Calculated properties

Al2TeSeCl2 (space group Cm) by r2SCAN+rVV10 → first-neighbor distance r(Al–Cl) 2.11 angstrom, first-neighbor distance r(Al–Se) 2.46 angstrom, first-neighbor distance r(Al–Te) 2.62 angstrom
trigonal Ti2SnPtS8 (space group #156) by r2SCAN+rVV10 → lowest optical phonon frequency at Γ (imaginary shown as negative) 19.93 cm-1
YFeNi (space group Imma) by r2SCAN → small-sphere absorption in water over the 400–700 nm range 15 μm²/μm³, small-sphere absorption in water over the 700–1350 nm range 4.4 μm²/μm³
rhombohedral ordered Cd0.6Hg0.4S (space group #160), -1% strain applied along the [0001] axis by Stillinger-Weber (force field) (remark: without LO-TO splitting) → highest-frequency Γ mode without LO–TO splitting 380 cm-1
orthorhombic ordered Sn0.25Ge0.75O2 (space group #71), absolute temperature 300 K by r2SCAN → frequency ω at which the normalized cumulative κL reaches 50% 104 cm-1, frequency ω at which the normalized cumulative κL reaches 90% 273 cm-1
cubic Fr3Bi(110) (space group #225), film 6.6 angstroms in thickness by r2SCAN+SOC → calculated energy band gap 0.00 eV
cubic Sr2Sn (space group #225) by PBEsol → electron effective mass 0.49 m_e
rhombohedral La6MoO12 (space group #148) by r2SCAN → main component Vzz of the EFG tensor at La -20.0 ×10²¹ V/m², quadrupole asymmetry parameter for lanthanum 0.56, magnitude of e²qQ/h at the La site 99.8 MHz, highest zero-field quadrupole resonance frequency of the La nuclei 20.7 MHz, main component Vzz of the EFG tensor at Mo 5.81 ×10²¹ V/m², quadrupole asymmetry parameter for molybdenum 0.00
orthorhombic NaYbSiO4 (space group #62) by r2SCAN → mean net atomic charge of Na from Bader analysis 0.88 e, mean net atomic charge of Yb from Bader analysis 2.23 e, mean net atomic charge of Si from Bader analysis 3.30 e, mean net atomic charge of O from Bader analysis -1.60 e
tetragonal AgZn2InO4 (space group #121), -3% strain applied along the [110] axis by r2SCAN+D4+SOC → cell volume per atom 13.5 Å³/atom
tetragonal BeMgSn2P4 (space group #121) by PBEsol → elastic Debye temperature θD 369.8 K
orthorhombic V3GeN (space group #63) by r2SCAN, harmonic → lowest Γ-point optical phonon frequency (r2SCAN, negative if imaginary) 131 cm-1, frequency of the top phonon branch at Γ at the r2SCAN level, ignoring LO-TO splitting 667 cm-1, lowest wavenumber of the cell-doubling phonons calculated with r2SCAN (negative if imaginary) -88 cm-1, frequency of the most unstable phonon mode from r2SCAN (negative, or 0 if all modes are stable) -88 cm-1, r²SCAN maximum phonon frequency ω_max 669 cm-1
orthorhombic Ca5Zn2Sn5 (space group #71) by r2SCAN → Drude plasma frequency 3.17 eV, rms electron group velocity at EF 6.58 ×10⁵ m/s, figure of merit ρ0λ 34.9 ×10⁻¹⁶ Ω m², min. plasma freq. 2.49 eV, largest principal plasma frequency 4.12 eV, resistivity × MFP along the best axis 23.6 ×10⁻¹⁶ Ω m²
defect chalcopyrite cadmium gallium telluride (space group #82) by r2SCAN and r2SCAN+rVV10 (remark: signs depend on the cell's orientation) → EO coefficient r41 -5.63 pm/V, EO coefficient r63 -4.87 pm/V, EO coefficient r51 1.33 pm/V, EO coefficient r13 1.30 pm/V
Tb3Au3Ga8 (space group Immm) by r2SCAN → enthalpy of formation -0.62 eV atom⁻¹
CoPd2PtTe6 (space group R-3) by AM05 → cell volume per atom 22.3 Å³/atom